Calculations on ZnVO3 in C2/c (start: r²SCAN+U) with G0W0 from r2SCAN+U yield a conduction band edge spin splitting (G0W0 on r2SCAN+U) of 0.57 eV and a valence band edge spin splitting (G0W0 on r2SCAN+U) of 2.40 eV.